Calculated properties

At the r²SCAN level, EuSc₃S₆ (P2₁/m, #11) shows an energy of formation of -2.12 eV/atom.
According to r2SCAN+rVV10, Sb₈Te₃ (R3̄m, #166) has a shear modulus of 24.4 GPa, a Young's modulus of 59.8 GPa, a Poisson ratio of 0.23, a density of 6.48 g/cm³, a hydrostatic bulk modulus of 32.7 GPa and a universal anisotropy index of 3.0.
According to r2SCAN with HSE06 band edges, a Sn-on-Zn antisite defect (SnZn) in ordered ZnSnAs₀.₅P₁.₅ (C2, #5) has a unpaired electrons (charge +2) of 0.00, a unpaired electrons (charge +1) of 1 and a unpaired electrons (charge 0) of 0.00.
According to r²SCAN, Zr₄Co₂Zn₅ (P2/m, #10) has a largest spin moment within a sphere of 0.81 μB.
According to r²SCAN, Hf₆CrIn₂ (P6̄2m, #189) has an electrons per atom (filled shells, Hf 5d) of 3.0, a band centre from the Fermi level (filled shells, Hf 5d) of -1.51 eV, an electrons per atom (filled shells, Cr 3d) of 5.1, a band centre from the Fermi level (filled shells, Cr 3d) of -1.94 eV, an electrons per atom (filled shells, In 5s) of 1.1 and a band centre from the Fermi level (filled shells, In 5s) of -6.01 eV.
At the r2SCAN+rVV10 level, CuCr₂Te₄ (Fd3̄m, #227) shows a highest mode slope of 5.9 cm-1/GPa, a highest mode Gruneisen parameter of 1.56, a least Gruneisen parameter of modes from 50 cm-1 of -0.2 and a bulk modulus of 65 GPa.
At the r²SCAN level, matlockite-type SrClF (P4/nmm) shows a computed band gap of 6.51 eV.
At the HSE06+SOC level, Cu2CdO4 (I41/a) shows a undoped Seebeck coefficient (a, 900 K) of -760 μV/K and a undoped Seebeck coefficient (c, 900 K) of -110 μV/K.
At the r²SCAN level, RbK₂ZnH₅ (I4/mcm, #140) shows a field gradient Vzz (Rb) of -3.43 ×10²¹ V/m², a field gradient's asymmetry (Rb) of 0.00, a quadrupole coupling size (Rb) of 11.1 MHz, a highest NQR line (Rb) of 5.53 MHz, a field gradient Vzz (K) of -1.53 ×10²¹ V/m² and a field gradient's asymmetry (K) of 0.18.
At the r²SCAN level, ordered Pd₃Sn₀.₇₅Ge₀.₂₅ (P4/mmm, #123) shows a plasma frequency of 1.86 eV, a rms Fermi velocity of 2.87 ×10⁵ m/s, a resistivity times mean free path of 50.2 ×10⁻¹⁶ Ω m², a lowest plasma frequency of 1.79 eV, a highest plasma frequency of 1.90 eV and a resistivity times mean free path along best axis of 49.6 ×10⁻¹⁶ Ω m².
At the r2SCAN+D3(BJ) level, MgLa₂SiO₆ (R3̄, #148) shows a hole mass (harmonic mean over directions) of 1.784 m_e.
According to AM05, Ca₃Ta₂O₈ (C2/m, #12) has a mean electron mass of 0.50 m_e.
At the r2SCAN+SOC level, conduction electrons in BaAu₂GeSe₂S₂ (C2, #5) (remark: The undoped crystal's own electrons and holes change the coefficient by 10 μV/K or more up to 10¹⁸ per cm³ at 900 K, and the second set's often at heavier doping and lower temperature too. Those values hang on the gap, and on giving electrons and holes the same relaxation time. r2SCAN usually makes a gap too narrow. HSE06 gives these bands a gap of 1.38 eV) shows a Seebeck coefficient at 900 K (doping 1e+18 per cm³) of -552 μV/K, a Seebeck coefficient at 900 K (doping 1e+19 per cm³) of -397 μV/K, a Seebeck coefficient at 900 K (doping 1e+20 per cm³) of -210 μV/K and a Seebeck coefficient at 900 K (doping 1e+21 per cm³) of -82 μV/K.
According to r2SCAN+rVV10 with HSE06 band edges, interstitial Se in Al4SnSe7 (Pc) (in the growth that favours it most) has a formation energy with Fermi level in mid gap of 1.48 eV.
At the LDA level, In₃Zn (Pm3̄m, #221) shows a lowest optical phonon at the zone centre (negative if imaginary) of 47.98 cm⁻¹.
At the r²SCAN level, CaPtSbO₆ (P3̄1c, #163) shows a rms displacement at 298 K (O, c) of 0.093 Å and a rms displacement at 298 K (O, perpendicular to c) of 0.083 Å.
At the r²SCAN level, ScZr₂C₂ (Immm, #71) shows a volume of 15.7 Å³/atom.
According to r²SCAN, Hf4Nb2In3C3 (C2/c) has a states at Fermi level with spin-orbit coupling of 0.42 per eV per atom.
According to PBEsol, WAs (Pnma, #62) has a volume of 16.0 Å³/atom.
At the optB88-vdW level, δ-Pd₂Al₃ (P3̄m1, #164) (at 4.5 GPa) shows a lowest optical phonon at the zone centre (negative if imaginary) of 139.2 cm⁻¹.
According to r2SCAN+U+rVV10, MoOF₂ (Immm, #71) has a shear modulus of 44.3 GPa, a Young's modulus of 112 GPa, a Poisson ratio of 0.27, a density of 4.81 g/cm³, a hydrostatic bulk modulus of 45.9 GPa and a universal anisotropy index of 19.
According to r²SCAN, Ca3NiC4 (C2/m) has a mean Bader charge (Ca) of 1.41 e, a mean Bader charge (Ni) of -0.33 e and a mean Bader charge (C) of -0.97 e.
According to r²SCAN, LaRhPt₂ (R3̄m, #166) has a volume of 18.9 Å³/atom.
According to r2SCAN+rVV10 and r2SCAN, NH₄AgMoS₄ (I4̄, #82) has a mean electronic permittivity of 5.60.
According to r2SCAN+rVV10, SnTe (tin telluride) (Cmcm, #63) has a mean Bader charge (Sn) of 0.68 e and a mean Bader charge (Te) of -0.68 e.
At the r²SCAN level, SrAcAl₃O₇ (Cmm2, #35) (remark: without LO-TO splitting) shows a top optical phonon of 923 cm-1.
At the r2SCAN+SOC level, Ca2Ti2SnO8 (C2/m) shows a valence spin splitting of 0.00 meV, a valence spin splitting coefficient α of 0.00 eV Å, a conduction spin splitting of 0.00 meV and a conduction spin splitting coefficient α of 0.00 eV Å.
At the r²SCAN level, MgIr₃B (P6̄2m, #189) shows a mean interband ε2 from 800 to 2500 nm of 43.
According to r²SCAN, the (2 0 1) face of Sc₂CoRhGe₂ (P2₁/m, #11) has a surface energy of 1.72 J/m2.
At the r²SCAN level, Li₂Si₃O₇ (lithium trisilicate) (Pbcm, #57) shows a highest phonon frequency of 1265 cm-1, a highest longitudinal phonon frequency at gamma of 1265 cm-1, a mean phonon frequency of 530 cm-1, a Debye temperature of the mean phonon frequency of 1016 K, a widest phonon gap of 99 cm-1 and a zero point energy of 98.5 meV/atom.
According to r²SCAN, ordered Hf₀.₅Zr₂.₅Zn₂ (P4/mmm, #123) has a reflectance (450 nm) of 54 %, a reflectance (550 nm) of 55 %, a reflectance (633 nm) of 54 % and a reflectance (650 nm) of 53 %.
According to r2SCAN+rVV10, AuSbSe (Pc) has a mean Bader basin volume (Au) of 24.6 Å³, a mean Bader basin volume (Sb) of 26.6 Å³ and a mean Bader basin volume (Se) of 26.8 Å³.